LaNiSn3 (I4mm); r2SCAN+rVV10; net magnetic moment 0.00 μB per formula unit
La2Co2Te (P6_3/mmc); r2SCAN; net moment 2.27 μB/formula unit
Eu6Pt2Au (P-31m); r2SCAN (remark: another spin order may be lower); total spin moment per formula unit 42.62 μB
Ba2TiO4 (Cmcm); r2SCAN; total magnetic moment 0.00 μB per formula unit
GeMoO5 (Cmcm); r2SCAN+U; total spin moment per formula unit 0.00 μB
CuNiCo3O8 (Cm); r2SCAN+U; total spin moment 0.00 μB/formula unit
LaCoP (I4_1md); r2SCAN; net magnetic moment per formula unit 1.01 μB
lanthanum tristannide (Cmcm); r2SCAN; magnetic moment 0.00 μB per formula unit
LiCu2F6 (P321); PBEsol (remark: another spin order may be lower); net moment 0.91 μB per formula unit
plutonium monoantimonide (P4/mmm); r2SCAN (remark: doubtful: it relaxed to a cell whose proportions differ from the given one's by over 8%; other calculations of this phase find no net moment); total spin moment 5.64 μB per formula unit
Ba8Ru7O24 (R-3m); r2SCAN; net magnetic moment 0.00 μB/formula unit
CaAl2Ge2 (P-3m1); r2SCAN; magnetic moment 0.00 μB/formula unit
V3S3SeTe2 (Cm); LDA; total spin moment 0.00 μB/formula unit
Na3NiMn3S8 (R-3m); r2SCAN; net moment 2.68 μB/formula unit
Co3PdNi (Cmcm); LDA (remark: another spin order may be lower); total magnetic moment per formula unit 5.88 μB
SrHf2O4F2 (C2/c); r2SCAN; net magnetic moment per formula unit 0.00 μB